Calculated properties

HSE06 predicts that monoclinic CaHfSiO5 (C2/c, no. 15) has a unit cell volume of 406.0 Å³ and a number of atoms in the cell of 32.
r2SCAN+rVV10 predicts that cubic Lu2HgS4 (Fd-3m, no. 227) has a cell volume (56 atoms) of 1342 Å³.
r2SCAN gives hexagonal Cu6AlSi (P-6m2, no. 187) a conventional cell volume of 94.72 Å³, a number of atoms in the cell of 8 and a volume per atom of 11.84 Å³.
PBEsol gives monoclinic ordered MgS0.4Se0.2Te0.4 (C2/m, no. 12) a volume of the conventional unit cell of 425.6 Å³ and a number of atoms in the cell of 20.
r2SCAN+D3(BJ) gives monoclinic C6Cl2N2S4 (P21/c, no. 14) a cell volume of 466.0 Å³ and a number of formula units Z of 2.
PBEsol gives triclinic Ni2Pd2CuAg (P-1, no. 2) a unit cell volume of 78.20 Å³, a number of atoms in the cell of 6 and a volume per atom of 13.03 Å³.
r2SCAN gives rhombohedral NaSc2NbO6 (R3, no. 146) a cell volume V (hexagonal axes) of 363.8 Å³ and a number of formula units Z of 3.
PET-MAD-S 1.6 (machine-learned potential) gives tetragonal Ta2MoGa (P4/mmm, no. 123) a cell volume V of 65.93 Å³, a number of formula units Z of 1 and a volume per atom of 16.48 Å³.
PET-OMat-S (machine-learned potential) gives Mo6LiS8 (R-3) a cell volume (hexagonal axes) of 827.2 Å³ and a number of atoms in the cell of 45.
PBEsol predicts that tetragonal AgZnNbO4 (I-4, no. 82) has a unit-cell volume of 224.8 Å³, a number of formula units Z of 2 and a volume per atom of 16.05 Å³.
PBEsol gives rhombohedral RbAsF6 (R-3, no. 148) a unit cell volume (hexagonal axes, Z = 3) of 371.2 Å³.
LDA gives tetragonal KNaZrCl6 (I-4, no. 82) a conventional cell volume of 430.4 Å³ and a number of formula units Z of 2.
r2SCAN predicts that monoclinic SrIn2Sn (P21/m, no. 11) has a unit cell volume (Z = 2) of 249.4 Å³.
r2SCAN+rVV10 predicts that monoclinic Sc6NiRu2Ir3 (C2/m, no. 12) has a unit cell volume (Z = 2) of 387.4 Å³ and a volume per atom of 16.14 Å³.
r2SCAN predicts that rhombohedral KAuC2N2 (R-3m, no. 166) (remark: doubtful: two programs disagree under PBEsol) has a conventional cell volume (hexagonal axes, 18 atoms) of 404.7 Å³.
rev-vdW-DF2 predicts that Pd3As2S6 (R3) has a unit-cell volume (hexagonal axes) of 1409 Å³ and a number of formula units Z of 6.